| Crystal | Symmetry | Method | Result |
|---|---|---|---|
| PbS2O8 | #12 | r2SCAN+rVV10 | unit cell volume (22 atoms) 286.6 Å³; volume per atom 13.03 Å³ |
| ScLuTa2O8 | #44 | SevenNet-0 (machine-learned potential) | unit cell volume 301.6 Å³; number of atoms in the cell 24; volume per atom 12.57 Å³ |